Calculated properties

r2SCAN gives low-cristobalite AlPO4 (C2221, No. 20) an electron Fröhlich parameter αe of 1.87, an electron polaron binding energy of 182 meV, a polaron mass for electrons of 0.78 mₑ, a Fröhlich polaron coupling constant for holes of 4.31, a hole polaron stabilization energy of 437 meV and a polaron mass for holes of 8.1 mₑ.
r2SCAN+rVV10 and r2SCAN predicts that triclinic Ba(OH)I·4H2O (P-1, No. 2) has an electron Fröhlich parameter αe of 3.71, an electron polaron binding energy of 133 meV, a polaron mass for electrons of 1.0 mₑ, a Fröhlich polaron coupling constant for holes of 10.7 and a mean longitudinal optical phonon energy of 34 meV.
r2SCAN predicts that triclinic ZnGa2Se2S2 (P1, No. 1) has an electron Fröhlich parameter αe of 0.504, an electron polaron binding energy of 18 meV, a polaron mass for electrons of 0.22 mₑ, a Fröhlich polaron coupling constant for holes of 1.04, a hole polaron stabilization energy of 36 meV and a mean longitudinal optical phonon energy of 35 meV.
r2SCAN+rVV10 and r2SCAN gives Ho2CdS4 (Fd-3m) an electron Fröhlich parameter αe of 1.01, an electron polaron binding energy of 37 meV, a polaron mass for electrons of 0.31 mₑ, a Fröhlich polaron coupling constant for holes of 1.94, a hole polaron stabilization energy of 71 meV and a polaron mass for holes of 1.6 mₑ.
r2SCAN gives BaS3O9 (P21) an electron Fröhlich parameter αe of 17.2, a Fröhlich polaron coupling constant for holes of 25.8 and a mean longitudinal optical phonon energy of 35 meV.
r2SCAN+rVV10 and r2SCAN gives beta-GaS (P63/mmc, No. 194) an electron Fröhlich parameter αe of 0.645, an electron polaron binding energy of 28 meV, a polaron mass for electrons of 0.65 mₑ, a Fröhlich polaron coupling constant for holes of 0.753, a hole polaron stabilization energy of 33 meV and a polaron mass for holes of 0.64 mₑ.
r2SCAN+rVV10 and r2SCAN predicts that monoclinic SiP (C2/m, No. 12) has an electron Fröhlich parameter αe of 0.113, an electron polaron binding energy of 5.9 meV, a polaron mass for electrons of 0.47 mₑ, a Fröhlich polaron coupling constant for holes of 0.164, a hole polaron stabilization energy of 8.7 meV and a mean longitudinal optical phonon energy of 53 meV.
r2SCAN predicts that hexagonal Al6(BO3)5F3 (P63/m, No. 176) has an electron Fröhlich parameter αe of 1.94, an electron polaron binding energy of 211 meV, a polaron mass for electrons of 0.90 mₑ and a mean longitudinal optical phonon energy of 106 meV.
r2SCAN gives orthorhombic BaP2O6 (P212121, No. 19) an electron Fröhlich parameter αe of 3.27, an electron polaron binding energy of 154 meV, a polaron mass for electrons of 0.99 mₑ, a Fröhlich polaron coupling constant for holes of 11.5 and a mean longitudinal optical phonon energy of 45 meV.
r2SCAN+rVV10 and r2SCAN predicts that orthorhombic BaSrMgP2 (Cmc21, No. 36) has an electron Fröhlich parameter αe of 0.975, an electron polaron binding energy of 33 meV, a polaron mass for electrons of 0.47 mₑ, a Fröhlich polaron coupling constant for holes of 1.29, a hole polaron stabilization energy of 43 meV and a polaron mass for holes of 1.0 mₑ.
r2SCAN gives arsenopyrite-type RuAsS an electron Fröhlich parameter αe of 0.373, an electron polaron binding energy of 15 meV, a polaron mass for electrons of 1.4 mₑ and a mean longitudinal optical phonon energy of 39 meV.
r2SCAN gives Cu2AlBS4 (I-4) an electron Fröhlich parameter αe of 0.328, an electron polaron binding energy of 19 meV, a polaron mass for electrons of 0.50 mₑ, a Fröhlich polaron coupling constant for holes of 0.539, a hole polaron stabilization energy of 31 meV and a mean longitudinal optical phonon energy of 58 meV.
r2SCAN+rVV10 and r2SCAN predicts that triclinic C6H12CaO14P2 (P-1, No. 2) has an electron Fröhlich parameter αe of 7.92 and a mean longitudinal optical phonon energy of 56 meV.
r2SCAN predicts that trigonal Na2SnTeO6 (P-31c, No. 163) has an electron Fröhlich parameter αe of 2.14, an electron polaron binding energy of 127 meV, a polaron mass for electrons of 0.65 mₑ, a Fröhlich polaron coupling constant for holes of 11.0 and a mean longitudinal optical phonon energy of 58 meV.
r2SCAN gives Sr2AgGaF8 (C2/m) an electron Fröhlich parameter αe of 5.19, an electron polaron binding energy of 203 meV, a polaron mass for electrons of 2.9 mₑ, a Fröhlich polaron coupling constant for holes of 14.7 and a mean longitudinal optical phonon energy of 36 meV.
r2SCAN predicts that tetragonal LaYS2F2 (P4mm, No. 99) has an electron Fröhlich parameter αe of 1.69, an electron polaron binding energy of 74 meV, a polaron mass for electrons of 0.63 mₑ, a Fröhlich polaron coupling constant for holes of 2.98 and a hole polaron stabilization energy of 133 meV.
r2SCAN gives orthorhombic PbAlO(BO3) (Pnma, No. 62) an electron Fröhlich parameter αe of 2.55, an electron polaron binding energy of 156 meV, a polaron mass for electrons of 1.4 mₑ, a Fröhlich polaron coupling constant for holes of 3.14, a hole polaron stabilization energy of 195 meV and a polaron mass for holes of 2.5 mₑ.
r2SCAN gives wadeite-type Rb2SnSi3O9 an electron Fröhlich parameter αe of 2.65, an electron polaron binding energy of 148 meV, a polaron mass for electrons of 0.80 mₑ, a Fröhlich polaron coupling constant for holes of 7.05 and a mean longitudinal optical phonon energy of 54 meV.
r2SCAN+rVV10 and r2SCAN predicts that CuGaSnSe4 (I-4) has an electron Fröhlich parameter αe of 0.199, an electron polaron binding energy of 5.2 meV, a polaron mass for electrons of 0.13 mₑ, a Fröhlich polaron coupling constant for holes of 0.512, a hole polaron stabilization energy of 13 meV and a polaron mass for holes of 1.0 mₑ.
r2SCAN gives monoclinic Li5TaO5 (C2/c, No. 15) an electron Fröhlich parameter αe of 2.61, an electron polaron binding energy of 215 meV, a polaron mass for electrons of 1.3 mₑ and a mean longitudinal optical phonon energy of 79 meV.
r2SCAN gives monoclinic Y2GeO5 (P21/c, No. 14) an electron Fröhlich parameter αe of 2.02, an electron polaron binding energy of 137 meV, a polaron mass for electrons of 0.74 mₑ, a Fröhlich polaron coupling constant for holes of 6.58 and a mean longitudinal optical phonon energy of 66 meV.
r2SCAN predicts that laurionite-type Pb(OH)I has an electron Fröhlich parameter αe of 3.25, an electron polaron binding energy of 64 meV, a polaron mass for electrons of 1.3 mₑ and a mean longitudinal optical phonon energy of 19 meV.
r2SCAN predicts that beta-GaO(OH) (Pmn21) has an electron Fröhlich parameter αe of 1.40, an electron polaron binding energy of 120 meV, a polaron mass for electrons of 0.40 mₑ and a mean longitudinal optical phonon energy of 84 meV.
r2SCAN predicts that monoclinic Be2Sn2AsP3 (C2, No. 5) has an electron Fröhlich parameter αe of 0.200, an electron polaron binding energy of 7.7 meV, a polaron mass for electrons of 0.36 mₑ, a Fröhlich polaron coupling constant for holes of 0.171, a hole polaron stabilization energy of 6.7 meV and a mean longitudinal optical phonon energy of 39 meV.